Simulation summary

- Na2TiI6 (P21/c): r²SCAN hole Fröhlich polaron binding energy 52 meV, large-polaron binding energy for electrons 64 meV
- ZnTiO3 (zinc metatitanate) (Cmc21, orthorhombic): r²SCAN hole Fröhlich polaron binding energy 246 meV, large-polaron binding energy for electrons 331 meV
- sphalerite (zinc sulfide): r²SCAN hole Fröhlich polaron binding energy 45 meV, large-polaron binding energy for electrons 23 meV
- aluminate sodalite Al6Cd4O12Te: r²SCAN hole Fröhlich polaron binding energy 555 meV, large-polaron binding energy for electrons 84 meV